Calculated properties

Compound; Space group; Functional; Remark; Result
tetragonal AgAlS2; P-4m2; r2SCAN+rVV10; -; total magnetic moment 0.00 μB per formula unit
trigonal SrFe2Ge2O8; P-3; DFT (r2SCAN); -; total spin moment 0.00 μB/formula unit
rhombohedral MnFeO3; R3c; DFT (PBEsol); another spin order may be lower; magnetic moment per formula unit 7.00 μB
hexagonal Hf4B2BiS; P-6m2; DFT (r2SCAN); -; magnetic moment per formula unit 0.00 μB